Calculated properties

Within DFT-HSE06, Hg4TeS3 in I-42m is found to have a calculated energy band gap of 0.19 eV.